Computed values

According to DFT-r2SCAN, ErHP4O12 (P21/c) has an elastic modulus c11 of 115 GPa, an elastic modulus c12 of 12.3 GPa, an elastic modulus c13 of 25.2 GPa, an elastic modulus c22 of 78.8 GPa, an elastic modulus c23 of 15.2 GPa and an elastic modulus c33 of 71.1 GPa. According to r2SCAN+rVV10, amorphous Al0.39Ta0.31Ti0.3O1.96 (remark: a learned potential made the glass) has a harmonic lattice specific heat C_V at 500 K of 0.564 kJ/(kg K) and a harmonic lattice specific heat C_V at 600 K of 0.589 kJ/(kg K). According to DFT-r2SCAN, CaAgIn3 (P21/m, #11) has a main component V_zz of the EFG tensor at Ca of 1.10 ×10²¹ V/m², an asymmetry parameter η of the Ca EFG tensor of 0.37, a Ca quadrupolar coupling magnitude of 1.08 MHz, a Ca NQR frequency ν_NQR (highest line) of 0.229 MHz, a main component V_zz of the EFG tensor at Ag of -1.54 ×10²¹ V/m² and an asymmetry parameter η of the Ag EFG tensor of 0.20. At the DFT-r2SCAN level, CaY4ON4 (I4/m, #87) shows a density ρ of 5.33 g/cm^3 and a cohesive energy of 6.23 eV per atom. According to DFT-HSE06, MgHgCd2S4 (I-42m, #121) has a calculated VBM–CBM gap of 2.18 eV. At the r2SCAN with HSE06 band edges level, Y-site Mg in high-temperature Y(BH4)3 shows a (+/-) defect level above the top of the valence band of 3.28 eV and a (+/-) defect level below the bottom of the conduction band of 2.62 eV. According to DFT-r2SCAN, a (111)-oriented surface of ZrTaN3 (Ibca, #73) has a surface energy of 1.26 J/m^2. At the DFT-HSE06 level, an interstitial H atom in 1T-TiS2 shows a (+/0) defect level above the top of the valence band of 0.62 eV and a (+/0) defect level below the bottom of the conduction band of 0.00 eV. At the DFT-r2SCAN level, KSnO2 (P-1, #2) shows an electron effective mass m_n* (density of states) of 0.75 m_e, an effective DOS N_c (T = 300 K) of 1.6e+19 per cm³, a splitting between the lowest and second-lowest conduction bands of 0.24 eV, a hole mass of 2.4 m_e, a hole density-of-states effective mass of 3.8 m_e and a valence-band effective DOS at room temperature of 1.9e+20 per cm³. At the DFT-r2SCAN level, a (001)-oriented surface of Ba2ZnF6 (Cmce, #64) (terminated by a half-occupied layer of F over F) shows a Δz of surface F (positive away from the slab center) of -0.01 angstrom. At the r2SCAN+rVV10 level, C10H4Br4N2 (P-1, #2) shows an average QTAIM charge of C of 0.23 e, an average QTAIM charge of H of 0.10 e, an average QTAIM charge of N of -1.29 e and an average QTAIM charge of Br of -0.04 e. According to DFT (LDA), Mn3Rh (Pm-3m) (remark: doubtful: a missing or small moment may come from starting with too little spin, or none) has a formation energy of 0.00 eV per atom.